Computed values

Compound & Space group & Functional & Result \\
\hline
double half-Heusler Ti$_2$FeNiSb$_2$ & - & r2SCAN & mean Bader basin volume (Ti) 10.9 Å³; mean Bader basin volume (Fe) 15.3 Å³; mean Bader basin volume (Ni) 15.6 Å³; mean Bader basin volume (Sb) 24.4 Å³ \\
Ca$_3$Pd$_2$Bi$_3$ & Cmcm, no. 63 & r2SCAN+rVV10 & mean Bader basin volume (Ca) 15.2 Å³; mean Bader basin volume (Pd) 26.9 Å³; mean Bader basin volume (Bi) 36.0 Å³ \\
La2RuPd & P4/mmm & r2SCAN & mean Bader basin volume (La) 21.4 Å³; mean Bader basin volume (Ru) 25.3 Å³; mean Bader basin volume (Pd) 25.9 Å³ \\
PtAu2F8 & P-1 & r2SCAN+rVV10 & mean Bader basin volume (Pt) 12.2 Å³; mean Bader basin volume (Au) 18.0 Å³; mean Bader basin volume (F) 12.9 Å³ \\
Zr$_6$Fe$_7$Al$_{16}$ & Fm-3m, no. 225 & r2SCAN & mean Bader basin volume (Zr) 16.5 Å³; mean Bader basin volume (Fe) 23.1 Å³; mean Bader basin volume (Al) 11.8 Å³ \\
Tl$_2$MnU$_2$Se$_6$ & C2/m, no. 12 & r2SCAN+rVV10 & mean Bader basin volume (Tl) 32.0 Å³; mean Bader basin volume (Mn) 13.2 Å³; mean Bader basin volume (U) 20.7 Å³; mean Bader basin volume (Se) 33.8 Å³ \\
Zr$_5$MoRu$_4$ & P4/mmm, no. 123 & r2SCAN & mean Bader basin volume (Zr) 13.4 Å³; mean Bader basin volume (Mo) 21.6 Å³; mean Bader basin volume (Ru) 21.8 Å³ \\
Ba3ScPu2O9 & P3m1 & r2SCAN+U & mean Bader basin volume (Ba) 23.8 Å³; mean Bader basin volume (Sc) 8.3 Å³; mean Bader basin volume (Pu) 14.7 Å³; mean Bader basin volume (O) 14.4 Å³ \\
Sr$_2$Ni$_{12}$P$_7$ & P-6, no. 174 & r2SCAN & mean Bader basin volume (Sr) 15.1 Å³; mean Bader basin volume (Ni) 10.9 Å³; mean Bader basin volume (P) 15.1 Å³ \\
Ti2W & P21/m & r2SCAN & mean Bader basin volume (Ti) 13.1 Å³; mean Bader basin volume (W) 23.3 Å³ \\
Y2MgIn & Fm-3m & r2SCAN & mean Bader basin volume (Y) 20.4 Å³; mean Bader basin volume (Mg) 21.6 Å³; mean Bader basin volume (In) 44.0 Å³ \\
Ac$_3$Cu$_2$CmO$_8$ & P4mm, no. 99 & r2SCAN+U & mean Bader basin volume (Cu) 12.8 Å³; mean Bader basin volume (Ac) 20.7 Å³; mean Bader basin volume (Cm) 16.8 Å³; mean Bader basin volume (O) 13.4 Å³ \\
Sr$_2$YCu$_4$O$_8$ & Cmmm, no. 65 & r2SCAN & mean Bader basin volume (Sr) 16.6 Å³; mean Bader basin volume (Y) 11.7 Å³; mean Bader basin volume (Cu) 10.8 Å³; mean Bader basin volume (O) 12.7 Å³ \\
Ba$_3$GaSb$_2$O$_9$ & P-3m1, no. 164 & r2SCAN & mean Bader basin volume (Ba) 21.3 Å³; mean Bader basin volume (Ga) 7.5 Å³; mean Bader basin volume (Sb) 10.0 Å³; mean Bader basin volume (O) 12.8 Å³ \\
Sr$_2$PdCuAl$_4$ & Amm2, no. 38 & r2SCAN & mean Bader basin volume (Sr) 20.7 Å³; mean Bader basin volume (Pd) 33.8 Å³; mean Bader basin volume (Cu) 27.2 Å³; mean Bader basin volume (Al) 18.6 Å³ \\
Y3Au5Al6 & Pmmn & r2SCAN & mean Bader basin volume (Y) 15.5 Å³; mean Bader basin volume (Au) 32.5 Å³; mean Bader basin volume (Al) 9.5 Å³ \\
ZrAg$_2$ & Cmcm, no. 63 & r2SCAN & mean Bader basin volume (Zr) 15.8 Å³; mean Bader basin volume (Ag) 20.3 Å³ \\
Rb3Ce3NpS8 & R-3m & r2SCAN+rVV10 & mean Bader basin volume (Rb) 28.6 Å³; mean Bader basin volume (Ce) 20.7 Å³; mean Bader basin volume (Np) 19.4 Å³; mean Bader basin volume (S) 34.7 Å³ \\
Ti$_{12}$AuGa$_3$ & Pmmm, no. 47 & r2SCAN & mean Bader basin volume (Ti) 13.6 Å³; mean Bader basin volume (Au) 27.5 Å³; mean Bader basin volume (Ga) 23.3 Å³ \\
ErNi2Si2 & I4/mmm & r2SCAN & mean Bader basin volume (Er) 14.7 Å³; mean Bader basin volume (Ni) 13.7 Å³; mean Bader basin volume (Si) 15.2 Å³ \\
MgFeRhIr & F-43m, no. 216 & r2SCAN & mean Bader basin volume (Mg) 4.7 Å³; mean Bader basin volume (Fe) 10.4 Å³; mean Bader basin volume (Rh) 18.5 Å³; mean Bader basin volume (Ir) 22.0 Å³ \\
WFe$_4$Zn & F-43m, no. 216 & r2SCAN & mean Bader basin volume (W) 17.0 Å³; mean Bader basin volume (Fe) 11.4 Å³; mean Bader basin volume (Zn) 12.1 Å³ \\
CsBaSbSe$_4$ & P2$_1$/m, no. 11 & r2SCAN+rVV10 & mean Bader basin volume (Cs) 39.4 Å³; mean Bader basin volume (Ba) 28.1 Å³; mean Bader basin volume (Sb) 21.5 Å³; mean Bader basin volume (Se) 40.6 Å³ \\
Y$_2$Pt$_8$Sb & Amm2, no. 38 & r2SCAN & mean Bader basin volume (Y) 15.3 Å³; mean Bader basin volume (Pt) 20.1 Å³; mean Bader basin volume (Sb) 20.6 Å³ \\
Sc$_6$Ru$_7$Ga$_{16}$ & Fm-3m, no. 225 & r2SCAN & mean Bader basin volume (Sc) 11.9 Å³; mean Bader basin volume (Ru) 20.1 Å³; mean Bader basin volume (Ga) 16.0 Å³ \\
C$_8$H$_4$N$_2$ & Pmn2$_1$, no. 31 & r2SCAN+rVV10 & mean Bader basin volume (C) 10.6 Å³; mean Bader basin volume (H) 6.2 Å³; mean Bader basin volume (N) 23.4 Å³ \\
Sr10Mg5W3Mo2O30 & I4/m & r2SCAN & mean Bader basin volume (Sr) 15.8 Å³; mean Bader basin volume (Mg) 4.4 Å³; mean Bader basin volume (W) 8.3 Å³; mean Bader basin volume (Mo) 8.2 Å³; mean Bader basin volume (O) 13.2 Å³ \\
CsRbAu$_2$ZrTe$_4$ & P2, no. 3 & r2SCAN+rVV10 & mean Bader basin volume (Cs) 37.1 Å³; mean Bader basin volume (Rb) 29.9 Å³; mean Bader basin volume (Au) 28.2 Å³; mean Bader basin volume (Zr) 16.2 Å³; mean Bader basin volume (Te) 41.8 Å³ \\
Co$_5$FeO$_{12}$ & C2/m, no. 12 & r2SCAN+U+rVV10 & mean Bader basin volume (Co) 6.8 Å³; mean Bader basin volume (Fe) 6.4 Å³; mean Bader basin volume (O) 11.5 Å³ \\
Ca$_8$RhAu$_2$ & C2/m, no. 12 & r2SCAN & mean Bader basin volume (Ca) 18.6 Å³; mean Bader basin volume (Rh) 62.4 Å³; mean Bader basin volume (Au) 56.2 Å³ \\
zinc telluride & P-3m1, no. 164 & r2SCAN+rVV10 & mean Bader basin volume (Zn) 15.7 Å³; mean Bader basin volume (Te) 40.7 Å³ \\
HfPdZnAl & F-43m, no. 216 & r2SCAN & mean Bader basin volume (Hf) 13.8 Å³; mean Bader basin volume (Pd) 22.8 Å³; mean Bader basin volume (Zn) 16.8 Å³; mean Bader basin volume (Al) 10.9 Å³ \\